When Bi₈Te₃ (R-3m) is calculated with r2SCAN+rVV10, the elastic constant (C11) is 77.3 GPa, the elastic constant (C12) is 23.2 GPa, the elastic constant (C13) is 24.9 GPa, the elastic constant (C33) is 36.9 GPa, the elastic constant (C44) is 24.7 GPa and the elastic constant (C14) is -14.2 GPa.